Computed values

At the r²SCAN level, AgAuPd₄Sn₄ (Pm) shows an average Ag-site bond length (11 nearest neighbors) of 2.974 Å.